Simulation summary

ordered ZnTe$_{0.5}$Se$_{0.5}$ (space group P-4m2), point defect Al$_\text{Zn}$, in the growth limit that most favours this defect by r2SCAN+rVV10 with HSE06 band edges -> formation energy with Fermi level at valence band top (charge +1) -0.90 eV, formation energy with Fermi level at valence band top (charge 0) 1.07 eV, formation energy with Fermi level at valence band top (charge -1) 3.67 eV